GGA-PBEsol run on Zr2ScFe2Cu (I4mm) finished: V/N = 16 Å³ per atom